First-principles data

CsUI₆ (R3̄); r²SCAN+U; total magnetic moment: 0.00 μB per formula unit
La₃ScGe₃ (C2/c); r²SCAN; magnetic moment: 0.00 μB/formula unit
Nb₉Sn₄C₆ (R3̄m); PBEsol; total magnetic moment: 0.00 μB/formula unit
Cs₂WO₃(SeO₃) (Pnma); HSE06; net moment: 0.00 μB/formula unit
SrAl(HF₂)F₄ (C2); r²SCAN; net magnetic moment: 0.00 μB/formula unit
LiO₃ (I4₁md); r²SCAN (remark: the magnetic order is undecided); total magnetic moment: 1.0 μB per formula unit
HfPO₃N (P4₁); r²SCAN; total magnetic moment: 0.00 μB/formula unit
Co₂NiPtGe₂Si₂ (Pmm2); PBEsol; magnetic moment: 0.44 μB/formula unit